Calculated properties

hybrid DFT (HSE06) gives the Ba 3d5/2 photoelectron line of Ba4In2S5Te2 (P4/mbm) a binding energy with respect to the top of the valence band of 774.92 eV.
DFT (r2SCAN) gives FeMn7 (Fm-3m) a shear elastic modulus of 70 GPa.
r2SCAN+rVV10 predicts that Br5Pr2 (P2_1/m) has a hole eff. mass (b direction) of 4.3 mₑ and a m*h (∥ [10−1]) of 21 mₑ.
DFT (PBEsol) predicts that a (001)-oriented slab of MnNi2 (about 11 Å thick ({100} on the underlying cubic axes), with Pd for the outermost Mn) has an average nearest-neighbour interatomic distance of 2.445 Å, a thickness between the outermost atoms of 9.251 Å and a distance from a substituted site to the nearest host atom in the film of 2.492 Å.
r2SCAN+rVV10 predicts that Ba3Sn2P4 (P21/c) has a heat of formation of -0.96 eV atom⁻¹.
DFT (r2SCAN) predicts that Nb3O24Y11 (P1) has a refractive index for light polarized at θ = 45° from z and φ = 49° from x of 2.028, a refractive index for light polarized at θ = 70° from z and φ = −63° from x of 2.083 and a refractive index for light polarized at θ = 52° from z and φ = −170° from x of 2.089.
r2SCAN with HSE06 band edges gives a C substitutional on O in O8SrTe3 (P4_2/m) (site 8k at 0.19 0.59 0.19) (remark: further charges may be stable) a zero-phonon transition energy for hole capture by the q = +1 defect of 2.20 eV, an E_rel (h⁺ capture at q = +1) of 0.87 eV, a luminescence peak if a centre of charge +1 captures a hole radiatively of 1.32 eV and an emission linewidth at 300 K for hole capture by the +1 charge state of 0.67 eV.
r2SCAN+DMFT at 600 K with a fixed double counting, paramagnetic gives In3MnRh4 (P4/mmm) an energy gap from paramagnetic DMFT of 0.0 eV, a DMFT instantaneous local magnetic moment of 4.208 Bohr magnetons and a DMFT local moment m_loc on long timescales of 4.12 Bohr magnetons.